Computed values

When Hg2AsF6 (space group I4/mmm) is calculated with r²SCAN+rVV10, the plasma frequency along b is 2.69 eV, the plasma frequency along c is 0.10 eV and the highest plasma frequency of any direction is 2.69 eV.